Simulation summary

[r²SCAN] Cs2MgICl3 [Immm]: density = 3.421 g/cm³, mean distance to the nearest neighbour = 2.846 Å, lattice constant a = 5.115 Å, lattice constant b = 5.752 Å, lattice constant c = 17.27 Å, mean distance from Cl to its nearest neighbour = 2.532 Å
[r²SCAN] triclinic Ga1 Hf3 O16 Ta1 Zr3 [P1]: density = 8.28 g/cm³, cohesive energy = 7.30 eV/atom
[r²SCAN] Ba2NiPdO6 [P-3m1]: density = 6.318 g/cm³, mean distance to the nearest neighbour = 2.085 Å, lattice constant a = 5.678 Å, lattice constant c = 5.043 Å, mean distance from Ni to its 6 nearest neighbours = 1.879 Å, mean distance from Pd to its 6 nearest neighbours = 2.003 Å
[r²SCAN] monoclinic Hf2 N4 Yb1 Zr2 [C2/m]: density = 10.48 g/cm³, cohesive energy = 6.76 eV/atom, states at Fermi level = 0.418 per eV per atom
[r²SCAN] cubic Ba [Im-3m]: density = 3.50 g/cm³, energy above competing phases = 0 meV/atom, cohesive energy = 2.03 eV/atom [expt.: density = 3.59 g/cm³ (bcc, 293 K, X-ray diffraction), cohesive energy = 180 kJ/mol (atomisation enthalpy)]
[r2SCAN+rVV10] triclinic F7 O5 V4 [P1]: density = 3.68 g/cm³, energy above competing phases = -2 meV/atom, cohesive energy = 5.47 eV/atom
[r²SCAN] Ag16Cu8PtP7Se32 [P1]: density = 5.86 g/cm³, energy above competing phases = 40 meV/atom, cohesive energy = 3.08 eV/atom, states at Fermi level = 0.00 per eV per atom
[r²SCAN] orthorhombic Ca1 Ge1 [Cmcm]: density = 3.80 g/cm³, energy above competing phases = -48 meV/atom, cohesive energy = 3.74 eV/atom, states at Fermi level = 0.34 per eV per atom
[r²SCAN] tetragonal Cd1 Ge1 S4 Zn1 [I-4]: density = 4.02 g/cm³, energy above competing phases = 11 meV/atom, cohesive energy = 3.26 eV/atom
[r2SCAN+rVV10] a-B0.61Al0.39O1.5 (remark: a learned potential made the glass): density = 2.362 g/cm³, Young's modulus = 60.815 GPa, mean coordination of the cations = 3.671, mean bond length = 1.588 Å, formation energy = -2.766 eV/atom
[r²SCAN] orthorhombic Ag1 Co2 Zr2 [Immm]: density = 8.295 g/cm³, mean distance to the nearest neighbour = 2.442 Å, lattice constant a = 4.186 Å, lattice constant b = 5.300 Å, lattice constant c = 7.366 Å, mean distance from the Ag site to its 4 nearest neighbours = 2.614 Å
[r2SCAN+U] monoclinic Cu8 Fe2 O21 P4 [C2]: density = 4.32 g/cm³, energy above competing phases = 16 meV/atom
[r2SCAN+rVV10] a-La2O3-Nb2O5-HfO2-Bi2O3 (29.1 mol% HfO2, 16.2 mol% Nb2O5 and 12 mol% Bi2O3, balance La2O3) (remark: a learned potential made the glass): density = 6.82 g/cm³
[r2SCAN+rVV10] monoclinic Cd2 Se3 Zn1 [Cc]: density = 5.56 g/cm³, energy above competing phases = 5 meV/atom, cohesive energy = 2.83 eV/atom
[r²SCAN] orthorhombic Al1 C4 Hf1 Ti2 [Pmmm]: density = 6.772 g/cm³, mean distance to the nearest neighbour = 2.172 Å, lattice constant a = 3.117 Å, lattice constant b = 4.462 Å, lattice constant c = 6.156 Å, mean distance from the Ti site to its 6 nearest neighbours = 2.204 Å
[r2SCAN+rVV10] monoclinic In2 Sb1 Se5 [P2/c]: density = 5.59 g/cm³, energy above competing phases = 31 meV/atom, cohesive energy = 3.19 eV/atom, states at Fermi level = 0.09 per eV per atom
[r²SCAN] orthorhombic B1 Co2 Nb1 [Pnma]: density = 8.66 g/cm³, energy above competing phases = 87 meV/atom, cohesive energy = 5.86 eV/atom, states at Fermi level = 0.27 per eV per atom
[r2SCAN+rVV10] a-La2O3-Al2O3-SiO2-HfO2 (29.5 mol% SiO2, 17.8 mol% Al2O3 and 15.5 mol% HfO2, balance La2O3) (remark: a learned potential made the glass): density = 5.437 g/cm³, Young's modulus = 95.628 GPa, mean coordination of the cations = 5.771, mean bond length = 2.224 Å, formation energy = -3.528 eV/atom
[r²SCAN] monoclinic Al6 Ga5 Li11 Mg2 O24 [C2/m]: density = 4.17 g/cm³, energy above competing phases = 29 meV/atom, cohesive energy = 5.22 eV/atom
[r²SCAN] BaY2Mg2C3 [P-1]: density = 3.59 g/cm³, energy above competing phases = 79 meV/atom, cohesive energy = 4.81 eV/atom, states at Fermi level = 0.38 per eV per atom
[r²SCAN] Sr3Ca2O5 [Immm]: density = 4.44 g/cm³, energy above competing phases = 28 meV/atom, cohesive energy = 5.42 eV/atom
[rev-vdW-DF2] rhombohedral B1 Se1 [R3m]: density = 4.57 g/cm³, energy above competing phases = 30 meV/atom
[r²SCAN] tetragonal Al2 Hf1 N3 [P42/mmc]: density = 6.36 g/cm³, energy above competing phases = 276 meV/atom, cohesive energy = 6.10 eV/atom, states at Fermi level = 0.06 per eV per atom
[r²SCAN] orthorhombic Au3 Ti1 [Pmmn]: density = 15.65 g/cm³, energy above competing phases = 17 meV/atom, cohesive energy = 4.10 eV/atom, states at Fermi level = 0.33 per eV per atom
[r2SCAN+D3(BJ)] cubic As1 S1 [Fm-3m], pressurized to 4.5 GPa: density = 5.044 g/cm³, mean distance to the nearest neighbour = 2.602 Å, shortest distance from As to another atom = 2.602 Å [expt.: As1 S1 (pararealgar, P21/c) at ambient pressure: density = 3.5 g/cm³ (from X-ray cell)]
[r²SCAN] trigonal Al2 F9 Sc1 [P-3m1]: density = 2.85 g/cm³, energy above competing phases = 15 meV/atom, cohesive energy = 5.58 eV/atom
[r2SCAN+rVV10] orthorhombic Bi1 Co2 Ir1 [Pmmn]: density = 12.37 g/cm³, energy above competing phases = 152 meV/atom, cohesive energy = 4.90 eV/atom, states at Fermi level = 0.73 per eV per atom
[a learned potential] amorphous Ta2O5/Sc2O3-doped SiO2 (14.5 mol% Ta2O5 and 6 mol% Sc2O3): density = 3.496 g/cm³, number density = 64.954 atoms/nm³, mean coordination of the cations = 4.418
[BEEF-vdW] tetragonal Mn1 O4 Pt1 [I41md]: density = 8.29 g/cm³, states at Fermi level = 0.23 per eV per atom
[r²SCAN] cubic Hf2 Mo1 Re1 [Fm-3m]: density = 14.98 g/cm³, energy above competing phases = 122 meV/atom, cohesive energy = 6.61 eV/atom, states at Fermi level = 1.27 per eV per atom
[r²SCAN] tetragonal Cu1 Ga4 La2 Pd3 [P-4m2]: density = 8.06 g/cm³
[r²SCAN] perovskite YRuO3: density = 6.91 g/cm³, energy above competing phases = 76 meV/atom, cohesive energy = 6.23 eV/atom